Calculated properties

orthorhombic Pr3Au5In (Pmn21, No. 31) was studied in r2SCAN, where its cell volume equals 855.7 Å³, its number of atoms in the cell equals 36 and its volume per atom equals 23.77 Å³.
triclinic ZnInGaSe2STe (P1, No. 1) was studied in PBEsol, where its unit cell volume (7 atoms) equals 182.5 Å³ and its volume per atom equals 26.07 Å³.